Computed values

Sr2AlNbO6 in P4/mmm | GGA-PBE | conventional cell volume: 123.5 Å³ | number of atoms in the cell: 10
KSrP in F-43m | MS2 | cell volume V (12 atoms): 403.8 Å³
Si8O17 in Imm2 | r²SCAN | cell volume (Z = 6): 2700 Å³ | volume per atom: 18.00 Å³
Ga3SbAs2 in I222 | r2SCAN+rVV10 | conventional cell volume (48 atoms): 1169 Å³